Formula & Symmetry & Theory & Result \\
\hline
ZrTiGeS₆ & P3m1 & r²SCAN+rVV10 & unit cell volume (9 atoms) 185.1 Å³; volume per atom 20.56 Å³ \\
Fe₂Cu₂Ga & R3̄m & r2SCAN meta-GGA & unit cell volume (hexagonal axes, Z = 3) 183.3 Å³; volume per atom 12.22 Å³ \\